Computed values

* Cu2MnTe2 (F-43m): r2SCAN+rVV10 total spin moment per formula unit 0.00 μB
* LiBC (P-6m2): r2SCAN meta-GGA total spin moment per formula unit 0.00 μB
* FePd3 (Pmmn): r2SCAN meta-GGA total spin moment per formula unit 4.2 μB
* LiMgSc3V2N6 (R3m): r2SCAN meta-GGA total spin moment per formula unit 0.07 μB
* GdTiSb3 (Pbcm): PBE+U total spin moment per formula unit 0.00 μB
* CoSn (C2/m): r2SCAN meta-GGA total spin moment per formula unit 0.00 μB
* ZnAs (Pbca): r2SCAN+rVV10 total spin moment per formula unit 0.00 μB
* Hf8Hg3B4Bi5 (P-6m2): r2SCAN+rVV10 total spin moment per formula unit 0.00 μB
* PbReO3 (R-3c): r2SCAN meta-GGA total spin moment per formula unit 0.00 μB
* MnCo7 (Fm-3m): TM total spin moment per formula unit 14.71 μB
* LaSbS3 (Pna21): r2SCAN meta-GGA total spin moment per formula unit 0.00 μB
* CaMgNi3B (P6/mmm): r2SCAN+rVV10 total spin moment per formula unit 0.00 μB
* CsFeTiO4 (R-3m): r2SCAN+U total spin moment per formula unit 0.00 μB
* AuNiO2 (P6_3/mmc): r2SCAN meta-GGA total spin moment per formula unit 1.00 μB
* MgZnGa2AlAs3S2 (R3m): HSE06 hybrid DFT total spin moment per formula unit 0.00 μB
* AgLuTe2 (P-3m1): r2SCAN+rVV10 total spin moment per formula unit 0.00 μB
* ZnGeO3 (C2/c): r2SCAN meta-GGA total spin moment per formula unit 0.00 μB
* CaH2 (P-62m): r2SCAN meta-GGA total spin moment per formula unit 0.00 μB
* C14 Laves phase TiFe2 (P6_3/mmc): WC total spin moment per formula unit 1.13 μB
* Li6Zn5O8 (F222): r2SCAN meta-GGA total spin moment per formula unit 0.00 μB
* ZnSbAs (Pna2_1): r2SCAN+D4 total spin moment per formula unit 0.00 μB
* Ca3Co4Ga2 (C2/m): r2SCAN meta-GGA total spin moment per formula unit 3.94 μB
* MnFeGa2 (P4/mmm): HSE06 hybrid DFT (remark: other calculations of this phase find no net moment) total spin moment per formula unit 6.28 μB
* Ba2SrPd (Immm): r2SCAN meta-GGA total spin moment per formula unit 0.00 μB
* NaIn2GaF6 (Fm-3m): r2SCAN meta-GGA total spin moment per formula unit 0.00 μB
* alpha-MnSO4: revPBE (remark: in its own antiferromagnetic order) total spin moment per formula unit 0.00 μB
* AuPSe (R-3): r2SCAN meta-GGA total spin moment per formula unit 0.00 μB
* Cs2Hg3C22 (Cmmm): r2SCAN meta-GGA total spin moment per formula unit 0.00 μB
* Mn2Fe2CoPd2Ni (Fmmm): DFT (PBEsol) (remark: another spin order may be lower) total spin moment per formula unit 15.05 μB
* Fe4Pt3Mn (Pmmm): r2SCAN+rVV10 (remark: another spin order may be lower) total spin moment per formula unit 17.34 μB
* MnFe3 (P4/mmm): DFT (PBEsol) (remark: other calculations of this phase find no net moment) total spin moment per formula unit 7.18 μB
* Co5Ni2SiGe3 (P-6m2): r2SCAN meta-GGA (remark: another spin order may be lower) total spin moment per formula unit 4.64 μB